DFT results

Calculations on rhombohedral tetraaluminium tricarbide (R-3m) (+1.6% uniaxial strain parallel to [0001]) with DFT-PBEsol yield a mean strain normal to the load axis of -0.186 %.
With AMSET without the carriers' screening of phonons (r2SCAN's bands fitted to HSE06's, with spin-orbit coupling), we obtain for LiCoSeS (P3m1) (temperature: 300, bands: hse06, carriers: holes, doping: 19) a ratio of POP to total scattering rate for holes in the pristine crystal at T = 300 K of 68 %, a 1/τ_POP (holes, pure crystal, 300 K) of 15.2 per ps and a p-type Seebeck coefficient S (10¹⁹ cm⁻³, 300 K, AMSET) of 361 μV K⁻¹.
With DFT-PBEsol, we obtain for MgCu2-type SrPt2 a formation energy per atom of -0.8 eV/atom.
Calculations on Cr3V2O8 (P1) with DFT-r2SCAN yield a V/N of 10 A^3/atom.